First-principles data

DFT-r2SCAN predicts that LiNi4Cd (space group F-43m) has a net moment of 0.28 μB/atom. DFT-r2SCAN predicts that ordered In₀.₂₅Al₀.₇₅Sb (space group No. 215) has a net moment of 0.00 μB/atom. DFT-r2SCAN predicts that Co3Pt3Cu (space group Cm) has a net moment of 0.99 μB/atom. DFT-r2SCAN predicts that Cu2 Fe2 O5 Se2 Sr3 (space group No. 139) has a net moment of 0.00 μB/atom. DFT-r2SCAN gives P2 Ru2 Sm1 (space group No. 139) (remark: 4f moments left out) a net moment of 0.00 μB/atom. DFT-r2SCAN predicts that Ba1 P3 (space group No. 12) has a net moment of 0.00 μB/atom. DFT-r2SCAN gives La8Sc2In (space group C2/m) a net moment of 0.00 μB/atom. DFT-r2SCAN predicts that Co6 V1 Zn5 (space group No. 65) has a net moment of 0.00 μB/atom.